Within DFT (r2SCAN), Mn2FeGaAl2 (#38) is found to have a unit cell volume (12 atoms) of 162.8 Å³.
Within r2SCAN+D3(BJ), Sb2OSe2 (#12) is found to have a volume of the unit cell (20 atoms) of 477.7 Å³ and a volume per atom of 23.89 Å³.
Ti2MoC2N (R-3m) was studied in DFT (r2SCAN), where its cell volume (hexagonal axes) equals 356.0 Å³ and its number of atoms in the cell equals 36.
AgCO3 (#167) was studied in DFT (r2SCAN), where its cell volume (hexagonal axes) equals 342.0 Å³, its number of atoms in the cell equals 30 and its volume per atom equals 11.40 Å³.